With r2SCAN+rVV10, we obtain for AgIn2AsTe2 (space group No. 119) a unit cell volume (Z = 2) of 378.7 Å³ and a volume per atom of 31.56 Å³.

Calculations on LaIr3Al2 (space group No. 191) with DFT-r2SCAN yield a unit cell volume of 105.1 Å³, a number of formula units Z of 1 and a volume per atom of 17.51 Å³.

With DFT-r2SCAN, we obtain for Cu2Cr3SbS8 (space group No. 166) a unit cell volume (hexagonal axes, 42 atoms) of 754.7 Å³.

With rev-vdW-DF2, we obtain for GeBi4Te7 (space group No. 164) a unit cell volume of 400.1 Å³ and a number of formula units Z of 1.

With DFT-r2SCAN, we obtain for Sr2ZnGeN (space group No. 11) a unit cell volume (10 atoms) of 232.5 Å³.

With DFT-PBE, we obtain for Mo2ReC2 (space group I4/mmm) a unit cell volume of 113.4 Å³ and a number of atoms in the cell of 10.

Calculations on CaFe2O4-type SrIn2O4 with optB88-vdW yield a unit cell volume (Z = 4) of 379.7 Å³ and a volume per atom of 13.56 Å³.

Calculations on B2 CoHf (space group No. 221) with vdW-DF (remark: not the ground state; doubtful: the cell isn't fully relaxed) yield a unit cell volume (Z = 1) of 32.18 Å³.